Calculated properties

Calculations on YMnCrO6 (P-31c, #163) with r²SCAN+U yield an energy above the convex hull of 91 meV/atom and a theoretical density of 4.79 g/cm^3.
Calculations on BaMn3(PO4)3 (Imma, #74) with r²SCAN yield an energy above the convex hull of 0.0 meV/atom, a cohesive energy of 5.47 eV per atom and a theoretical density of 4.00 g/cm^3.
Calculations on ordered Ba0.5Sr0.25Ca0.25 (P2/m, #10) with r²SCAN yield a cell volume per atom of 57.5 Å3/atom.
With r²SCAN, we obtain for Zr6PdIn (I4/mmm, #139) an absorption cross section per particle volume (C_abs/V) for a small sphere immersed in water, 400 to 700 nm of 17 μm²/μm³ and an absorption cross section per particle volume (C_abs/V) for a small sphere immersed in water, 700 to 1350 nm of 4.2 μm²/μm³.
Calculations on rock-salt CdS (Fm-3m) (+1% biaxial strain in the (110) plane, other dimensions held) with HSE06 yield a theoretical band-gap energy of 1.18 eV. In experiments on unstrained CdS (P63mc), the band gap is 2.45 eV (298 K).
With r²SCAN with HSE06 band edges, we obtain for antisite Y on the Ru sublattice (Y_Ru) in NaYRuH6 (F-43m, #216) (remark: further charges may be stable) an E_ZPL (hole capture, initial charge 0) of 3.24 eV, a lattice reorganization energy λ (h⁺ capture, initial q = 0) of 0.54 eV, a ⟨ħω⟩ (h⁺ capture, initial q = 0) of 48 meV, a classical barrier height Eb for nonradiative h⁺ capture at q = 0 of 3.33 eV, an emission peak energy for radiative hole capture in charge state 0 of 2.69 eV and a photoluminescence linewidth at 300 K for recombination of a valence-band hole with the defect in charge state 0 of 0.44 eV.
With LAK, we obtain for K4MgP14 (P-1, #2) a cell volume per atom of 28.4 Å3/atom.
With r²SCAN+rVV10, we obtain for BaSrTiSe4 (P21/m) a formation energy per atom of -1.93 eV per atom.
Calculations on a-Ge35As15Sn15Te35 with r²SCAN+rVV10 (remark: a learned potential made the glass) yield a mass per unit volume of 5.63 g/cm^3.
Calculations on YSc2Au4Si4 (Immm, #71) with r²SCAN yield an Y 4d PDOS per atom integrated over occupied states of 2.3, an EF-referenced center of mass of the occupied Y 4d partial DOS of -2.79 eV, a Sc 3d PDOS per atom integrated over occupied states of 1.9, an EF-referenced center of mass of the occupied Sc 3d partial DOS of -2.55 eV, an Au 5d PDOS per atom integrated over occupied states of 9.6 and an EF-referenced center of mass of the occupied Au 5d partial DOS of -5.97 eV.
With r²SCAN and r²SCAN+rVV10, we obtain for HgIn2Se4 (I-4, #82) a static relative permittivity of 12.6.
With r²SCAN, we obtain for Sr3Sc2O6 (I4/mmm, #139) a formation energy per atom of -3.38 eV per atom.
Calculations on Co3Ir2 (C2/m, #12) with r²SCAN yield a K0 of 214 GPa.
With r²SCAN, we obtain for Sr2AgIn3 (Cm, #8) a CIE L* of 82, an a* value of -2, a b* of 5 and a chroma C* of 5.
Calculations on Y6CO2N3 (C2/m) with r²SCAN yield a real part of the dielectric function at 633 nm of 4.2 and an Im(ε) at 633 nm of 3.3.
With r²SCAN, we obtain for Sc6Cu2O (P21/c, #14) (remark: metallic, and in good metals electrons carry most of the heat) a bulk/shear modulus ratio of 1.77, a longitudinal sound velocity of 6.05 km s⁻¹, a transverse elastic wave velocity vt of 3.43 km s⁻¹, an average acoustic velocity of 3.82 km s⁻¹, a θ_Debye of 432 K and a glass limit of κ_lat of 1.0 W/m·K.
Calculations on Cu3MoTe4 (P-43m, #215) with HSE06 yield a theoretical band gap in one spin channel of 1.55 eV.
With HSEsol, we obtain for TbB2 (P6/mmm) a formation energy per atom of -0.62 eV per atom.
With HSE06, we obtain for Co4Ga3Ge (P4/mmm, #123) (+0.5% uniaxial strain along [110]) (remark: doubtful) a cell volume per atom of 11.9 Å3/atom.
With r²SCAN+rVV10, we obtain for K6I5Br (C2/m) an effective mass of holes at 3° to the a-axis of 2.5 m_0, a hole mass along the b-axis of 2.6 m_0 and an effective mass of holes at 3° to the ab-plane normal of 3.1 m_0.
With r²SCAN, we obtain for Sr4CaYCu4Ga2O14 (C2, #5) a max. atomic-sphere spin moment ms of 0.28 μB, an average spin splitting in the highest 1 eV of occupied states of 0.004 eV, an avg. spin splitting (CBM to CBM + 1 eV) of 0.00 eV and an energy difference E_non-AM − EAM between the most stable non-altermagnetic and altermagnetic orders of 0.0 meV per magnetic atom.
With r²SCAN+rVV10, we obtain for Cs2ScBr5 (I4mm, #107) an energy above the convex hull of 65 meV/atom, a cohesive energy of 3.66 eV per atom and a theoretical density of 3.73 g/cm^3.
With r²SCAN+rVV10, we obtain for Sr2CaZn2Ge2 (R-3m, #166) a K0 of 39 GPa.
Calculations on an isolated Si solute atom in BaAu3Ge (P4/nmm, #129) with r²SCAN (remark: it replaces Ge) yield a solution enthalpy at the solid solubility limit of -0.03 eV and a ΔV of -4.2 Å³ per solute atom.
Calculations on Ag vacancy in AgInP2Se6 (P-31c) (in the growth that favours it most) with r²SCAN+rVV10 with HSE06 band edges (remark: further charges may be stable) yield a ΔHf (EF = E_VBM + Eg/2) of -0.05 eV.
Calculations on Ag3SnF8 (C222, #21) with r²SCAN yield a Curie point of 36 K, a mean-field ordering temperature of 47 K, a paramagnetic Curie–Weiss temperature of 47 K and a width of the magnon spectrum of 35 meV.
Calculations on La12CoNi9Ir2Al12 (Pm, #6) with r²SCAN+rVV10 yield an energy above the lowest-energy combination of other phases of 38 meV/atom and an electronic density of states at the Fermi level N(EF) of 0.33 per eV per atom.
With r²SCAN, we obtain for Au2SbTe (P-6m2, #187) a cell volume per atom of 24.3 Å3/atom.
Calculations on Ba2BiScO5 (Cmc21) with r²SCAN yield an average volume of barium atoms by Bader partitioning of 23.5 Å3, an average volume of bismuth atoms by Bader partitioning of 19.1 Å3, an average volume of scandium atoms by Bader partitioning of 9.3 Å3 and an average volume of oxygen atoms by Bader partitioning of 15.5 Å3.
Calculations on CaPdCuGa (R3m, #160) with r²SCAN yield a cell length a of 4.301 Å, a unit-cell parameter c of 14.81 Å, a theoretical density of 5.873 g/cm^3, an average nearest-neighbor distance ⟨dNN⟩ of 2.604 Å and a minimum distance between any two atoms of 2.513 Å.
With r²SCAN, we obtain for BaAuZnIn (R3m, #160) a cell length a of 4.584 Å and a unit-cell parameter c of 18.35 Å.
With r²SCAN, we obtain for FeCu5Al2 (P4/mmm) a Fe-site Vzz of 2.15 ×10²¹ V/m² and an asymmetry parameter η of the Fe EFG tensor of 0.00.